Simulation summary

At the mBEEF level, ordered Mg0.25Zn0.75Se [P-43m, No. 215] shows a cell volume per atom of 24.4 Å³ per atom.

According to optPBE-vdW, AgAl5 [C2/m, No. 12] has a cell volume per atom of 16.9 Å³ per atom.